DFT results

formula; symmetry; method; result
ordered Cs0.5Rb0.5Al0.5Ga0.5S2; C2; r2SCAN; unit-cell volume (16 atoms) 482.9 Å³
ordered Ga0.75Al0.25As0.75Sb0.25; R3m; PBEsol; "volume of the unit cell (hexagonal axes, 24 atoms) 580.1 Å³; volume per atom 24.17 Å³"
HfAgGe; P-6m2; PBEsol; volume of the unit cell (Z = 1) 52.30 Å³
CdPbPo2; P2_12_12_1; r2SCAN+rVV10; "volume of the conventional unit cell 562.7 Å³; number of atoms in the cell 16"